First-principles data

spinel MgSc2Se4 in Fd-3m by MACE-MPA-0 (machine-learned potential) => volume of the conventional unit cell (56 atoms) 1430 Å³, volume per atom 25.54 Å³
Lu2Te3 in P21/m by DFT-PBEsol => unit cell volume (Z = 2) 319.3 Å³, volume per atom 31.93 Å³